Calculated properties

CsCuHfTe3 (space group P21/m)
functional: r2SCAN+rVV10
rigidity modulus: 15 GPa
E-modulus: 38 GPa

ordered Sn0.9375Ge0.0625H4 (space group P1), (011) face
functional: r2SCAN+rVV10
specific surface energy: 0.1 J/m²

CsTbZnSe3 (space group Cmcm)
functional: r2SCAN+rVV10 shifted to the HSE06 gap
remark: 4f levels left out
direct absorption edge (α = 1 μm⁻¹): 3.13 eV
calculated blueshift of the absorption onset from the bandgap: 0.15 eV
direct absorption edge (α = 10 μm⁻¹): 3.69 eV
direct absorption coefficient at 589 nm: 0.00 per μm
maximum theoretical PV efficiency for a 0.5-micrometer-thick absorber (direct absorption only): 3.0 %

TlGaCl6 (space group C2)
functional: LDA
remark: doubtful
directionally averaged hole effective mass (harmonic mean): 1.479 m0

Mg4NiO4(OH)2 (space group P-3)
functional: r2SCAN+U+rVV10
exfoliation energy per unit area: 40.2 meV/Å²

Y3Sc (space group P63/mmc)
functional: r2SCAN
N_4d(EF) of Y in states/(eV·Y atom): 0.74
N_3d(EF) of Sc in states/(eV·Sc atom): 0.79

Cu5Zn2Ge (space group I4/mmm)
functional: revTPSS
atomic volume: 12 Å³ per atom

LaBi5 (space group Cmmm)
functional: r2SCAN+rVV10
Vzz at the La nucleus: -2.04 ×10²¹ V/m²
(Vxx − Vyy)/Vzz at the La site: 0.45
abs(CQ) for La: 10.2 MHz
highest nuclear quadrupole resonance frequency of lanthanum: 2.13 MHz